{"formula": "Li2AgF6", "sg": "P4_2/mnm, tetragonal", "xc": "a learned potential", "energy difference E(lowest other structure found) − E(crystal) with both relaxed by an ML potential instead of DFT [meV atom⁻¹]": -31}